DFT results

When CsPd(SO4)2 [C2/m] is calculated with r²SCAN shifted to the HSE06 gap, the calculated offset of the absorption onset above the band gap is 0.52 eV, the direct-transition absorption onset at α = 10 × 10⁴ cm⁻¹ is 2.81 eV, the direct absorption coefficient at 589 nm is 0.00 per μm and the limiting efficiency of a 0.5-micrometre-thick solar cell based on the direct absorption spectrum is 7.5 %.
When K2 Pm1 Sc1 Se4 [P2/m, no. 10] is calculated with r²SCAN+rVV10 shifted to the HSE06 gap (remark: 4f levels left out), the calculated offset of the absorption onset above the band gap is 0.72 eV, the direct-transition absorption onset at α = 10 × 10⁴ cm⁻¹ is 3.23 eV, the direct absorption coefficient at 589 nm is 0.00 per μm and the limiting efficiency of a 0.5-micrometre-thick solar cell based on the direct absorption spectrum is 3.4 %.
We ran r²SCAN+U shifted to the HSE06 gap on LaMnCrO6 [P-31c] and found that its calculated offset of the absorption onset above the band gap is 0.19 eV, its direct-transition absorption onset at α = 10 × 10⁴ cm⁻¹ is 2.39 eV, its direct absorption coefficient at 589 nm is 0.00 per μm and its limiting efficiency of a 0.5-micrometre-thick solar cell based on the direct absorption spectrum is 17.2 %.
We ran r²SCAN+rVV10 shifted to the HSE06 gap on Cs1 Mg4 P3 [P4/mmm, no. 123] and found that its calculated offset of the absorption onset above the band gap is 0.64 eV, its direct-transition absorption onset at α = 10 × 10⁴ cm⁻¹ is 3.41 eV, its direct absorption coefficient at 589 nm is 0.00 per μm and its limiting efficiency of a 0.5-micrometre-thick solar cell based on the direct absorption spectrum is 9.5 %.
When Co1 Ga2 I1 O8 [Cmmm, no. 65] is calculated with r²SCAN shifted to the HSE06 gap, the calculated offset of the absorption onset above the band gap is 0.52 eV, the direct-transition absorption onset at α = 10 × 10⁴ cm⁻¹ is 3.89 eV, the direct absorption coefficient at 589 nm is 0.00 per μm and the limiting efficiency of a 0.5-micrometre-thick solar cell based on the direct absorption spectrum is 6.9 %.
When Fe1 Pt1 Sb2 Zr2 [I-42d, no. 122] is calculated with r²SCAN shifted to the HSE06 gap, the calculated offset of the absorption onset above the band gap is 0.53 eV, the direct-transition absorption onset at α = 10 × 10⁴ cm⁻¹ is 2.19 eV, the direct absorption coefficient at 589 nm is 1.8 per μm and the limiting efficiency of a 0.5-micrometre-thick solar cell based on the direct absorption spectrum is 15.5 %.
We ran r²SCAN+rVV10 shifted to the HSE06 gap on K3 Po1 Se3 Ta1 [R3m, no. 160] and found that its calculated offset of the absorption onset above the band gap is 0.00 eV, its direct-transition absorption onset at α = 10 × 10⁴ cm⁻¹ is 2.84 eV, its direct absorption coefficient at 589 nm is 0.00 per μm and its limiting efficiency of a 0.5-micrometre-thick solar cell based on the direct absorption spectrum is 10.0 %.
We ran r²SCAN shifted to the HSE06 gap with spin–orbit coupling on Au1 Bi2 Cs5 [R-3m, no. 166] and found that its calculated offset of the absorption onset above the band gap is 0.42 eV, its direct-transition absorption onset at α = 10 × 10⁴ cm⁻¹ is 1.64 eV, its direct absorption coefficient at 589 nm is 22 per μm and its limiting efficiency of a 0.5-micrometre-thick solar cell based on the direct absorption spectrum is 19.5 %.
When Ga2 Te5 [I4/m, no. 87] is calculated with r²SCAN+rVV10 shifted to the HSE06 gap, the calculated offset of the absorption onset above the band gap is 0.10 eV, the direct-transition absorption onset at α = 10 × 10⁴ cm⁻¹ is 2.09 eV, the direct absorption coefficient at 589 nm is 11 per μm and the limiting efficiency of a 0.5-micrometre-thick solar cell based on the direct absorption spectrum is 27.2 %.
We ran r²SCAN+rVV10 shifted to the HSE06 gap on Bi1 Ge1 K1 Te3 [P3m1, no. 156] and found that its calculated offset of the absorption onset above the band gap is 0.24 eV, its direct-transition absorption onset at α = 10 × 10⁴ cm⁻¹ is 1.76 eV, its direct absorption coefficient at 589 nm is 33 per μm and its limiting efficiency of a 0.5-micrometre-thick solar cell based on the direct absorption spectrum is 24.2 %.
When Bi1 Ga1 H1 K1 [P3m1, no. 156] is calculated with r²SCAN+rVV10 shifted to the HSE06 gap, the calculated offset of the absorption onset above the band gap is 0.02 eV, the direct-transition absorption onset at α = 10 × 10⁴ cm⁻¹ is 1.21 eV, the direct absorption coefficient at 589 nm is 13 per μm and the limiting efficiency of a 0.5-micrometre-thick solar cell based on the direct absorption spectrum is 11.9 %.
When Cd1 Se2 Zn1 [P-4m2, no. 115] is calculated with r²SCAN+rVV10 shifted to the HSE06 gap, the calculated offset of the absorption onset above the band gap is 0.04 eV, the direct-transition absorption onset at α = 10 × 10⁴ cm⁻¹ is 3.23 eV, the direct absorption coefficient at 589 nm is 3.2 per μm and the limiting efficiency of a 0.5-micrometre-thick solar cell based on the direct absorption spectrum is 24.1 %.
We ran r²SCAN shifted to the HSE06 gap on Cd1 O2 Zn1 [Cm, no. 8] and found that its calculated offset of the absorption onset above the band gap is 0.25 eV, its direct-transition absorption onset at α = 10 × 10⁴ cm⁻¹ is 2.40 eV, its direct absorption coefficient at 589 nm is 8.1 per μm and its limiting efficiency of a 0.5-micrometre-thick solar cell based on the direct absorption spectrum is 26.7 %.
When Br1 I1 Tl2 [P4/mmm, no. 123] is calculated with r²SCAN+rVV10 shifted to the HSE06 gap, the calculated offset of the absorption onset above the band gap is 0.50 eV, the direct-transition absorption onset at α = 10 × 10⁴ cm⁻¹ is 3.57 eV, the direct absorption coefficient at 589 nm is 0.00 per μm and the limiting efficiency of a 0.5-micrometre-thick solar cell based on the direct absorption spectrum is 7.2 %.
We ran r²SCAN shifted to the HSE06 gap on B3 Bi1 S6 [P1, no. 1] and found that its calculated offset of the absorption onset above the band gap is 0.30 eV, its direct-transition absorption onset at α = 10 × 10⁴ cm⁻¹ is 2.43 eV, its direct absorption coefficient at 589 nm is 1.6 per μm and its limiting efficiency of a 0.5-micrometre-thick solar cell based on the direct absorption spectrum is 17.6 %.
When F5 Li3 Ni3 O3 [Cm, no. 8] is calculated with r²SCAN+U shifted to the HSE06 gap, the calculated offset of the absorption onset above the band gap is 0.52 eV, the direct-transition absorption onset at α = 10 × 10⁴ cm⁻¹ is 2.42 eV, the direct absorption coefficient at 589 nm is 0.00 per μm and the limiting efficiency of a 0.5-micrometre-thick solar cell based on the direct absorption spectrum is 12.5 %.
When Au3P11 [Cm] is calculated with r²SCAN shifted to the HSE06 gap, the calculated offset of the absorption onset above the band gap is 0.66 eV, the direct-transition absorption onset at α = 10 × 10⁴ cm⁻¹ is 2.05 eV, the direct absorption coefficient at 589 nm is 13 per μm and the limiting efficiency of a 0.5-micrometre-thick solar cell based on the direct absorption spectrum is 16.4 %.
We ran r²SCAN shifted to the HSE06 gap with spin–orbit coupling on defect chalcopyrite HgGa2Te4 and found that its calculated offset of the absorption onset above the band gap is 0.14 eV, its direct-transition absorption onset at α = 10 × 10⁴ cm⁻¹ is 2.22 eV, its direct absorption coefficient at 589 nm is 6.3 per μm and its limiting efficiency of a 0.5-micrometre-thick solar cell based on the direct absorption spectrum is 28.5 %.
We ran r²SCAN shifted to the HSE06 gap on Cd1 P2 [I4_122, no. 98] and found that its calculated offset of the absorption onset above the band gap is 0.92 eV, its direct-transition absorption onset at α = 10 × 10⁴ cm⁻¹ is 2.86 eV, its direct absorption coefficient at 589 nm is 0.00 per μm and its limiting efficiency of a 0.5-micrometre-thick solar cell based on the direct absorption spectrum is 9.1 %.
When In2 Te5 [C2/m, no. 12] is calculated with r²SCAN+rVV10 shifted to the HSE06 gap, the calculated offset of the absorption onset above the band gap is 0.54 eV, the direct-transition absorption onset at α = 10 × 10⁴ cm⁻¹ is 1.92 eV, the direct absorption coefficient at 589 nm is 23 per μm and the limiting efficiency of a 0.5-micrometre-thick solar cell based on the direct absorption spectrum is 17.8 %.
We ran r²SCAN+rVV10 shifted to the HSE06 gap on Dy4 S4 Te3 [C2/m, no. 12] (remark: 4f levels left out) and found that its calculated offset of the absorption onset above the band gap is 0.03 eV, its direct-transition absorption onset at α = 10 × 10⁴ cm⁻¹ is 2.26 eV, its direct absorption coefficient at 589 nm is 1.6 per μm and its limiting efficiency of a 0.5-micrometre-thick solar cell based on the direct absorption spectrum is 20.2 %.
When Cr1 Hf1 O6 Ti1 [P4_2nm, no. 102] is calculated with r²SCAN+U shifted to the HSE06 gap, the calculated offset of the absorption onset above the band gap is 0.05 eV, the direct-transition absorption onset at α = 10 × 10⁴ cm⁻¹ is 2.18 eV, the direct absorption coefficient at 589 nm is 7.9 per μm and the limiting efficiency of a 0.5-micrometre-thick solar cell based on the direct absorption spectrum is 26.4 %.
When In1 Mo1 O4 [P2_1/c, no. 14] is calculated with r²SCAN+U shifted to the HSE06 gap, the calculated offset of the absorption onset above the band gap is 0.15 eV, the direct-transition absorption onset at α = 10 × 10⁴ cm⁻¹ is 2.38 eV, the direct absorption coefficient at 589 nm is 6.2 per μm and the limiting efficiency of a 0.5-micrometre-thick solar cell based on the direct absorption spectrum is 24.4 %.
When Cs2 Cu2 Te4 Zr1 [C222, no. 21] is calculated with r²SCAN+rVV10 shifted to the HSE06 gap, the calculated offset of the absorption onset above the band gap is 0.43 eV, the direct-transition absorption onset at α = 10 × 10⁴ cm⁻¹ is 2.79 eV, the direct absorption coefficient at 589 nm is 0.00 per μm and the limiting efficiency of a 0.5-micrometre-thick solar cell based on the direct absorption spectrum is 12.2 %.